* triclinic Ga6N2P2BiSb (space group P1): optB88-vdW DOS within ~0.4 eV of EF 0.168 states/eV per atom
* orthorhombic ordered Zr0.4Ti0.6C (space group Immm), substitutional Ta impurity at the Ti site (Ta_Ti) (site 2 of 2), 1 in 15: HSE DOS within ~0.4 eV of EF 0.109 states/eV per atom
* orthorhombic Ba4PdZn3 (space group Pmm2), neutral Zn monovacancy (V_Zn) (site 2 of 3), 32-atom cell: r2SCAN+SOC DOS within ~0.4 eV of EF 0.860 states/eV per atom
* trigonal VSnPt2S8 (space group P3m1): optPBE-vdW DOS within ~0.4 eV of EF 0.307 states/eV per atom, degree of spin polarisation around EF 63.08 %, largest atomic spin magnetic moment 1.208 Bohr magnetons
* orthorhombic NbW4Mo (space group Amm2), substitutional Hf impurity at the Nb site (Hf_Nb), 1 in 6: r²SCAN DOS within ~0.4 eV of EF 0.407 states/eV per atom
* Zr2Si (space group I4/mcm): HSE DOS within ~0.4 eV of EF 0.392 states/eV per atom
* hexagonal Zr5Al3N (space group P6_3/mcm): r²SCAN DOS within ~0.4 eV of EF 0.651 states/eV per atom
* trigonal Ag5Pb2O6 (space group P-31m): r2SCAN+SOC DOS within ~0.4 eV of EF 0.101 states/eV per atom
* orthorhombic MgSn2HgSe4 (space group Cmmm): r²SCAN DOS within ~0.4 eV of EF 0.258 states/eV per atom, energy relative to the P2/m ordering 8.407 meV/atom
* NbO2 (space group Pa-3): HSE DOS within ~0.4 eV of EF 0.539 states/eV per atom
* tetragonal Cd3InTa2Pd18 (space group I4mm): HSE12s DOS within ~0.4 eV of EF 0.316 states/eV per atom
* orthorhombic Zr3Co6AlIn2 (space group Immm): HSE DOS within ~0.4 eV of EF 0.383 states/eV per atom, degree of spin polarisation around EF -35.71 %, largest atomic spin magnetic moment 1.861 Bohr magnetons
* orthorhombic Ba5Sr3Ca2Zn2 (space group Imm2): HSE12s+SOC DOS within ~0.4 eV of EF 1.076 states/eV per atom
* monoclinic TiMo3Te8 (space group Cm), neutral antisite Mo on the Te sublattice (Mo_Te) (site 1 of 4), 24-atom cell: LDA DOS within ~0.4 eV of EF 0.358 states/eV per atom
* tetragonal Ca8Zn3Ag (space group P422): HSE DOS within ~0.4 eV of EF 0.650 states/eV per atom
* monoclinic Y3GeSe2 (space group C2/m): r2SCAN+SOC DOS within ~0.4 eV of EF 0.295 states/eV per atom